First-principles data

r2SCAN gives Zr4NiSi [I422] an energy above the convex hull of 42 meV/atom, an energy of cohesion of 5.87 eV/atom, a D(E_F) of 0.98 per eV per atom, a bare electronic specific heat coefficient γ of 13.80 mJ/(mol K²) and a ρ of 6.61 g/cm^3.
r2SCAN predicts that SrMn2PN2 [P2_1] has an energy above the convex hull of 269 meV/atom, an energy of cohesion of 4.18 eV/atom, a D(E_F) of 0.18 per eV per atom, a bare electronic specific heat coefficient γ of 2.58 mJ/(mol K²) and a ρ of 4.01 g/cm^3.
r2SCAN predicts that Ti3Ag2In3 [Immm] has an energy above the convex hull of 46 meV/atom, an energy of cohesion of 3.52 eV/atom, a D(E_F) of 0.44 per eV per atom, a bare electronic specific heat coefficient γ of 8.32 mJ/(mol K²) and a ρ of 7.84 g/cm^3.
r2SCAN predicts that Li8Pb3 [R-3m] has an energy above the convex hull of 0.0 meV/atom, an energy of cohesion of 2.31 eV/atom, a D(E_F) of 0.19 per eV per atom, a bare electronic specific heat coefficient γ of 5.0 mJ/(mol K²), a ρ of 5.41 g/cm^3 and a heat of formation with spin-orbit effects included of -0.415 eV/atom.
r2SCAN gives Ta2CrB2 [P4/mbm] an energy above the convex hull of 0.0 meV/atom, an energy of cohesion of 7.08 eV/atom, a D(E_F) of 0.27 per eV per atom, a bare electronic specific heat coefficient γ of 3.20 mJ/(mol K²), a ρ of 12.82 g/cm^3 and a heat of formation with spin-orbit effects included of -0.730 eV/atom.
r2SCAN predicts that Tl3Cu2PdF9 [P-3m1] has an energy above the convex hull of 24 meV/atom, an energy of cohesion of 3.54 eV/atom, a D(E_F) of 0.19 per eV per atom, a bare electronic specific heat coefficient γ of 6.6 mJ/(mol K²), a ρ of 7.87 g/cm^3 and a heat of formation with spin-orbit effects included of -1.769 eV/atom.
r2SCAN+rVV10 predicts that Ba3Zn2As2P2 [C2/m] has an energy above the convex hull of 27 meV/atom, an energy of cohesion of 3.62 eV/atom, a D(E_F) of 0.09 per eV per atom, a bare electronic specific heat coefficient γ of 1.98 mJ/(mol K²) and a ρ of 5.23 g/cm^3.
r2SCAN gives Sc3AgN [I4/mcm] an energy above the convex hull of 0.0 meV/atom, an energy of cohesion of 4.97 eV/atom, a D(E_F) of 0.80 per eV per atom, a bare electronic specific heat coefficient γ of 9.40 mJ/(mol K²) and a ρ of 4.97 g/cm^3.
r2SCAN+U+rVV10 gives TiF [R-3m] an energy above the convex hull of 289 meV/atom, a D(E_F) of 0.14 per eV per atom, a bare electronic specific heat coefficient γ of 0.66 mJ/(mol K²) and a ρ of 4.14 g/cm^3.
r2SCAN gives Ni5Rh4Ir [C2/m] an energy above the convex hull of 39 meV/atom, an energy of cohesion of 5.19 eV/atom, a D(E_F) of 1.05 per eV per atom, a bare electronic specific heat coefficient γ of 24.7 mJ/(mol K²), a ρ of 12 g/cm^3 and a heat of formation with spin-orbit effects included of 0.026 eV/atom.
r2SCAN+U+rVV10 gives RbCu2OsCl8 [P-1] an energy above the convex hull of 42 meV/atom, a D(E_F) of 0.15 per eV per atom, a bare electronic specific heat coefficient γ of 4.2 mJ/(mol K²), a ρ of 3.80 g/cm^3 and a heat of formation with spin-orbit effects included of -0.941 eV/atom.
r2SCAN gives HfZrAu6 [C2/m] an energy above the convex hull of 57 meV/atom, an energy of cohesion of 4.54 eV/atom, a D(E_F) of 0.48 per eV per atom, a bare electronic specific heat coefficient γ of 8.96 mJ/(mol K²), a ρ of 16.57 g/cm^3 and a heat of formation with spin-orbit effects included of -0.494 eV/atom.
r2SCAN predicts that Yb2PdGe6 [Cmce] has an energy above the convex hull of 3 meV/atom, an energy of cohesion of 4.02 eV/atom, a D(E_F) of 0.61 per eV per atom, a bare electronic specific heat coefficient γ of 12.96 mJ/(mol K²), a ρ of 8.20 g/cm^3 and a heat of formation with spin-orbit effects included of -0.534 eV/atom.
r2SCAN predicts that LaRh6Ge4 [P-6m2] has an energy above the convex hull of 0.0 meV/atom, an energy of cohesion of 5.52 eV/atom, a D(E_F) of 0.34 per eV per atom, a bare electronic specific heat coefficient γ of 8.9 mJ/(mol K²) and a ρ of 10.04 g/cm^3.
r2SCAN gives BaGeSi [P-6m2] an energy above the convex hull of 103 meV/atom, an energy of cohesion of 3.97 eV/atom, a D(E_F) of 0.54 per eV per atom, a bare electronic specific heat coefficient γ of 3.81 mJ/(mol K²) and a ρ of 4.89 g/cm^3.
r2SCAN gives Mg3Ga6Al [Immm] an energy above the convex hull of 100 meV/atom, an energy of cohesion of 2.61 eV/atom, a D(E_F) of 0.33 per eV per atom, a bare electronic specific heat coefficient γ of 7.7 mJ/(mol K²) and a ρ of 4.66 g/cm^3.
r2SCAN predicts that V12Ge3As [Pmmm] has an energy above the convex hull of 1 meV/atom, an energy of cohesion of 4.83 eV/atom, a D(E_F) of 1.30 per eV per atom, a bare electronic specific heat coefficient γ of 49.1 mJ/(mol K²) and a ρ of 7.10 g/cm^3.
r2SCAN gives VPd5Al [P4/mmm] an energy above the convex hull of 50 meV/atom, an energy of cohesion of 4.57 eV/atom, a D(E_F) of 0.35 per eV per atom, a bare electronic specific heat coefficient γ of 5.88 mJ/(mol K²) and a ρ of 9.55 g/cm^3.
r2SCAN predicts that Ca2ScZrO6 [P2_1/c] has an energy above the convex hull of 117 meV/atom, an energy of cohesion of 6.39 eV/atom, a D(E_F) of 0.69 per eV per atom, a bare electronic specific heat coefficient γ of 16.3 mJ/(mol K²) and a ρ of 4.06 g/cm^3.
r2SCAN predicts that Pt2NiGa [P4/mmm] has an energy above the convex hull of 0.0 meV/atom, an energy of cohesion of 5.18 eV/atom, a D(E_F) of 0.43 per eV per atom, a bare electronic specific heat coefficient γ of 4.00 mJ/(mol K²), a ρ of 15.66 g/cm^3 and a heat of formation with spin-orbit effects included of -0.447 eV/atom.
r2SCAN predicts that Hf9W4S [P6_3/mmc] has an energy above the convex hull of 14 meV/atom, an energy of cohesion of 6.88 eV/atom, a D(E_F) of 0.74 per eV per atom, a bare electronic specific heat coefficient γ of 24.5 mJ/(mol K²), a ρ of 14.13 g/cm^3 and a heat of formation with spin-orbit effects included of -0.305 eV/atom.
r2SCAN predicts that Ag8Au4Ge [Pm] has an energy above the convex hull of 73 meV/atom, an energy of cohesion of 3.11 eV/atom, a D(E_F) of 0.26 per eV per atom, a bare electronic specific heat coefficient γ of 8.1 mJ/(mol K²), a ρ of 12.47 g/cm^3 and a heat of formation with spin-orbit effects included of 0.014 eV/atom.
r2SCAN predicts that CaCu2As2 [I4/mmm] has an energy above the convex hull of 28 meV/atom, an energy of cohesion of 3.68 eV/atom, a D(E_F) of 0.34 per eV per atom, a bare electronic specific heat coefficient γ of 4.00 mJ/(mol K²) and a ρ of 5.91 g/cm^3.
r2SCAN predicts that tetragonal BaNi2As2 [I4/mmm] has an energy above the convex hull of 0.0 meV/atom, an energy of cohesion of 4.16 eV/atom, a D(E_F) of 0.70 per eV per atom, a bare electronic specific heat coefficient γ of 8.25 mJ/(mol K²) and a ρ of 6.70 g/cm^3.